Calculated properties

According to DFT-r2SCAN, Hf₂CoPdCu₂Al₂ in P4̄m2, no. 115 has a mean Bader basin volume (Hf) of 13.3 Å³, a mean Bader basin volume (Co) of 18.1 Å³, a mean Bader basin volume (Pd) of 22.0 Å³, a mean Bader basin volume (Cu) of 16.2 Å³ and a mean Bader basin volume (Al) of 10.0 Å³. At the PBEsol, with HSE06's band energies level, Na₃SbO₄ in P2/c, no. 13 shows an acoustic phonons' share of the electrons' resistance, to the nearest 5% of 0.00 %, a momentum relaxation time of electrons of 15 fs, an electron mobility from full matrix elements, along the best axis of 73 cm²/(V s), a size of the Seebeck coefficient with 10¹⁸ electrons per cm³, by that model of 340 μV/K, an electrons' density-of-states mass on HSE06's bands of 0.40 mₑ and a weighted electron mobility, the mobility times the density-of-states mass to the power 3/2 of 16 cm²/(V s). According to r2SCAN+U+rVV10, TmCrCl₆ in C2, no. 5 (remark: 4f levels left out) has an energy above hull of 15 meV/atom, a density of 3.57 g/cm³ and a net moment without 4f moments of 3 μB per formula unit. At the revTPSS level, Ti3VC3 in Cmcm (remark: doubtful: it includes the strain energy of another functional's geometry) shows a formation energy of -0.81 eV/atom. According to DFT-r2SCAN, ScGe₂TaO₈ in I4̄m2, no. 119 has a quadrupole coupling size (Ta) of 1309 MHz and a highest NQR line (Ta) of 280 MHz. According to DFT-HSE06, the V 2p3/2 photoelectron line of SrNb₂V₂O₁₁ in Cm, no. 8 has a binding energy from the valence band top of 513.95 eV. At the DFT-PBEsol level, SrPb3Se4 in Cmmm shows a lowest optical phonon at the zone centre (negative if imaginary) of 35.32 cm⁻¹. According to PBE0, C on O's site next to Zr on Ga's site in β-Ga2O3 in C2/m (remark: C_O–Zr_Ga(+5) has rearranged away from the named sites; C_O–Zr_Ga(+5) may not be converged; C_O–Zr_Ga(+4) has rearranged away from the named sites; C_O–Zr_Ga(+4) may not be converged) has a transition level above valence band (+5/+4) of 2.16 eV. At the r2SCAN+rVV10 with HSE06 band edges level, F on Se's site in BaLaAuSeS2 in Cmcm (in the growth that favours it most) shows a formation energy with Fermi level at valence band top (charge +1) of 0.70 eV, a formation energy with Fermi level at valence band top (charge 0) of 2.31 eV and a formation energy with Fermi level at valence band top (charge -1) of 3.41 eV. At the r2SCAN+rVV10 level, C₆H₂₀N₂S₆ in P2/c, no. 13 shows a volume of 10.9 Å³/atom. According to DFT-r2SCAN, an In_Au center in Be₁₂Au in I4/mmm, no. 139 (1-in-4 replacement) has a density of states within about 0.4 eV of the Fermi level of 0.240 states/eV per atom. At the DFT-r2SCAN level, Ba₄Zr₃TiO₁₂ in P4/mmm, no. 123 shows a mean electron effective mass of 0.82 m_e. At the HISS level, TiMo₈ in I4/mmm, no. 139 shows a volume of 15.3 Å³/atom. According to DFT-r2SCAN, Zr₅AgSb₃ in P6₃/mcm, no. 193 has an electrons per atom (filled shells, Sb 5p) of 3.6 and a band centre from the Fermi level (filled shells, Sb 5p) of -3.70 eV. According to PET-OMat-S (machine-learned potential), La₂RhNi₂ in Immm, no. 71 has a lowest optical phonon at the zone centre (negative if imaginary) of 75.26 cm⁻¹. According to DFT-r2SCAN, LaCdPO in R3̄m, no. 166 has an elastic constant (C11) of 150 GPa, an elastic constant (C12) of 58.8 GPa, an elastic constant (C13) of 52.0 GPa, an elastic constant (C33) of 143 GPa, an elastic constant (C44) of 46.3 GPa and an elastic constant (C14) of -1.0 GPa. According to r2SCAN and r2SCAN+rVV10, Mg2Ga2Te5 in P-3m1 has a highest polar longitudinal frequency of 264 cm-1. At the r2SCAN+rVV10 level, InRuF₆ in C2/m, no. 12 shows a mean Bader charge (In) of 2.21 e, a mean Bader charge (Ru) of 1.85 e and a mean Bader charge (F) of -0.68 e. According to DFT-r2SCAN, MgCoNi in Imma, no. 74 has an interband ε2 (3 eV) of 9.7 and an interband ε2 (5 eV) of 7.3. According to DFT-r2SCAN, SrNi₂P₃ in P2₁/c, no. 14 has a nearest neighbours (Ni–P) of 2.16 Å and a nearest neighbours (Sr–P) of 3.01 Å. At the DFT-r2SCAN level, Zr6Cr3Ir2Pt in Cmmm shows a mean distance from Ir to its 14 nearest neighbours of 3.033 Å. At the DFT-r2SCAN level, ScZrFe2 in P4/mmm shows a magnetisation of 0.46 T and a spin polarisation at Fermi level of -52 %. At the DFT-r2SCAN level, a (101̄1)-oriented eta-Fe₅Si₃ surface (Fe-terminated, with FeSi beneath) shows a work function of 4.54 eV. At the MS2 level, ThCr2Si2-type LaPd₂As₂ shows a volume of 19.0 Å³/atom. At the time-dependent r2SCAN level, LaS in P6₃/mmc, no. 194 shows a main peak of electron energy loss by TDDFT of 27.1 eV. According to DFT-r2SCAN, VMoAu in C2/m, no. 12 has a formation energy of -0.04 eV/atom. At the PET-MAD-S 1.6 (machine-learned potential) level, Ca₄P₂BrI in R3̄m, no. 166 shows a lowest optical phonon at the zone centre (negative if imaginary) of 49.62 cm⁻¹. At the r2SCAN+rVV10 level, a (010)-oriented NaScSnO₄ surface in Pmc2₁, no. 26 shows a surface semilocal electron affinity of 3.66 eV and a surface semilocal ionisation energy of 7.17 eV. At the HSE06 + spin-orbit coupling level, valence-band holes in LaPO₄ in P2₁/c, no. 14 shows a highest power factor over relaxation time (300 K) of 7.9 ×10¹⁰ W/(m K² s), a highest power factor over relaxation time (600 K) of 13 ×10¹⁰ W/(m K² s) and a highest power factor over relaxation time (900 K) of 13 ×10¹⁰ W/(m K² s). At the r2SCAN+rVV10 level, C₁₄H₂₀O₃ in P1̄, no. 2 shows an electron density of states mass of 16 m_e, an effective density of conduction states at 300 K of 1.6e+21 per cm³, a distance to the next conduction band of 0.00 eV, a hole mass of 8.4 m_e, a hole density of states mass of 5.9 m_e and an effective density of valence states at 300 K of 3.6e+20 per cm³. According to sX-LDA, BaLaZn2Si2 in P-3m1 (+2% biaxial strain in the (0001) plane, other dimensions held) has a density of states within about 0.2 eV of the Fermi level of 0.564 states/eV per atom. At the EAM (force field) level, Au₂Ag₃ in I4/mmm, no. 139 shows a lowest optical phonon at the zone centre (negative if imaginary) of 49.57 cm⁻¹.